Calculated properties

compound  method  number of nuclear quantum memories per colour centre
NV⁻ center with one side and one back Sn atom in 3C-SiC containing 5.82% ¹³C and 1% ²⁹Si under (+1.2, +0.6, 0)% strain  r2SCAN hyperfine tensors  0.854